| formula | symmetry | method | optical dielectric constant (real part, 633 nm) | ε″(633 nm) |
|---|---|---|---|---|
| NdRhSi3 | I4mm | r2SCAN | 0.26 | 24 |
| Sr$_2$Ag$_3$AuGa$_4$ | P$\bar{4}$m2, #115 | r2SCAN | -15 | 12 |
| TaPd12In3 | P4/mmm | r2SCAN | -12 | 36 |
| BiSn$_4$Te$_2$Se | P2/m, #10 | r2SCAN+rVV10 | -24 | 38 |